First-principles data

At the PET-MAD-S 1.6 (machine-learned potential) level, TaNbAl6 (C2/m) shows a unit cell volume of 251.0 Å³ and a number of formula units Z of 2.

At the r2SCAN+U level, Sr2MnIrO6 (I4/m) shows a unit cell volume (Z = 2) of 243.4 Å³.